formula; space group; functional; remark; total spin moment [μB/formula unit]
Bi2TeS2; Pnma; r2SCAN+rVV10; -; 0.00
NaTi9S16; P-3m1, trigonal; r2SCAN meta-GGA; -; 0.00
Sc3GaO6; R-3, rhombohedral; HSE06 hybrid DFT; -; 0.00
Fe2OSe; R-3m, rhombohedral; DFT (PBEsol); another spin order may be lower; 6.37
RuTiO4; Cmmm, orthorhombic; DFT-LDA; other calculations of this phase find no net moment; 0.87
Hg3CrO2F6; R-3m, rhombohedral; r2SCAN+U+rVV10; the magnetic order is undecided; 2.00
SrPd4Sb2; P42/mnm, tetragonal; r2SCAN meta-GGA; -; 0.00
Cr2N; P-31m; r2SCAN+D4; in its own antiferromagnetic order; 0.00
KNaAg2Cl4; Pmmm, orthorhombic; r2SCAN meta-GGA; -; 0.00
AgHg2GaTe4; I-42m; r2SCAN+rVV10; -; 0.00
CaThAl4C4; P-3m1; r2SCAN meta-GGA; -; 0.00
Ba2NBr; R-3m, rhombohedral; HSEsol; -; 0.00